Pb$_{2}$V$_{3}$O$_{9}$ (space group P-3m1) by r2SCAN => magnetic moment 0.00 μB per formula unit
YPd2Cu3 (space group Imm2) by r2SCAN => magnetic moment 0.00 μB per formula unit
MnMo$_{2}$Se$_{4}$ (space group C2/m) by r2SCAN+rVV10 => magnetic moment 0.00 μB per formula unit
tetragonal perovskite BaTiO$_{3}$ by r2SCAN => magnetic moment 0.00 μB per formula unit
ScSbSe$_{3}$ (space group R3m) by r2SCAN+D4 => magnetic moment 0.00 μB per formula unit
CdCo$_{2}$Sb$_{2}$P$_{6}$O$_{24}$ (space group R-3) by PBE+U (remark: another spin order may be lower) => magnetic moment 8.00 μB per formula unit
VAlO$_{3}$ (space group R32) by PBEsol (remark: other calculations of this phase find no net moment) => magnetic moment 2.0 μB per formula unit
Ag$_{2}$Ge$_{2}$Sb$_{2}$Se$_{5}$S (space group P2$_{1}$) by r2SCAN => magnetic moment 0.00 μB per formula unit